Simulation summary

| crystal | space group | case | theory | DOS near E_F (about ±0.4 eV) [states/eV per atom] |
|---|---|---|---|---|
| Zr-Au-Al compound Zr2AuAl2 | #12 | Ga_{Au}, 1 in 6 | r²SCAN+D3(BJ)-ATM | 0.541 |